Simulation summary

Q: What does DFT-HSE06 give for AsRaS$_3$ (R$\bar{3}$m, rhombohedral)?
A: The calculated VBM–CBM gap is 2.26 eV.

Task: estimate the r²SCAN+rVV10 result for Na2ThF6 (P321).
Answer: average volume per atom 12.8 Å3/atom